Calculated properties

Ag3Sn2Ge3P6 [I-43m], holes
functional: HSE06 + SOC
900 K Seebeck coefficient when doped to 1e+18 carriers per cubic centimeter: -70 uV/K
900 K Seebeck coefficient when doped to 1e+19 carriers per cubic centimeter: 63 uV/K
900 K Seebeck coefficient when doped to 1e+20 carriers per cubic centimeter: 265 uV/K
900 K Seebeck coefficient when doped to 1e+21 carriers per cubic centimeter: 73 uV/K

PbNb2O6 [Pbcn]
functional: HSE06, of the electrons alone, at long wavelengths
refractive index (RI): 2.215
double refraction: 0.153
lab value: PbNb2O6 (changbaiite, R3m): refractive index 2.485 (at 589 nm, in the basal plane)

monoclinic Na$_{2}$Zn$_{3}$(SeO$_{3}$)$_{4}$ [C2/c, monoclinic]
functional: r2SCAN
VB1–VB2 splitting: 0.00 eV

tetragonal AgCuAl$_{2}$S$_{4}$ (silver copper aluminum sulfide) [I$\bar{4}$2m, tetragonal], Al antisite on the Cu site, in the growth that favours it most
functional: r²SCAN with HSE06 band edges
remark: further charges may be stable
formation energy E$_{f}$ of the defect with charge +2 for a Fermi level at the top of the valence band: -0.73 eV
formation energy E$_{f}$ of the defect with charge +1 for a Fermi level at the top of the valence band: 1.34 eV
formation energy E$_{f}$ of the defect with charge 0 for a Fermi level at the top of the valence band: 2.82 eV

trigonal hafnium disulfide (0001) on rhombohedral KPrO$_{2}$(0001)
functional: r²SCAN+rVV10 with HSE06 band edges
remark: 4f levels left out
valence-band edge of the film above that of the substrate: -0.92 eV
conduction-band edge of the film above that of the substrate: -4.10 eV

Co8GeSi2 [Immm]
functional: r2SCAN
net spin moment: 0.98 μB/atom

rhombohedral thallium lead iodide [R$\bar{3}$, rhombohedral]
functional: PBEsol
remark: doubtful
electron effective mass: 0.57 m0

paraelectric strontium bismuth tantalate [I4/mmm, tetragonal], mobile electrons
functional: r²SCAN + SOC
max. power factor/τ (T = 300 K): 6.5 ×10¹⁰ W/(m K² s)
max. power factor/τ (T = 600 K): 16 ×10¹⁰ W/(m K² s)
max. power factor/τ (T = 900 K): 25 ×10¹⁰ W/(m K² s)

orthorhombic trinickel boride [Pnma, orthorhombic]
functional: revPBE
ΔH$_{f}$: -0.25 eV atom⁻¹
lab value: formation enthalpy -88.9 kJ/mol (orthorhombic, 298 K)

tetragonal Mn-Au compound MnAu [P4/mmm, tetragonal]
functional: r2SCAN
μ_0M (r2SCAN): 0.00 T

cubic indium monofluoride [Fm$\bar{3}$m, cubic]
functional: HSE06
computed min. direct gap: 1.567 eV

glassy GeTeSe (atomic ratio Ge:Te:Se = 48:12:40)
functional: r²SCAN+rVV10
remark: a learned potential made the glass; its conductivities tend to be high
κ$_{min}$ (Cahill-Pohl, 300 K): 0.34 W/(m·K)
high-temperature minimum thermal conductivity (Cahill model): 0.34 W/(m·K)
longitudinal sound velocity: 2.69 km/s
shear wave speed: 1.48 km/s